Simulation summary

Ag2CdSiS4 [Pmn21] / r2SCAN shifted to the HSE06 gap / refractive index n (λ → ∞) 2.36 / high-frequency relative permittivity 5.55 / n at 589 nm 2.49 / Δn (long-wavelength limit) 0.069 / birefringence Δn at 589 nm 0.072 / direct absorption onset at α = 1 μm⁻¹ 2.64 eV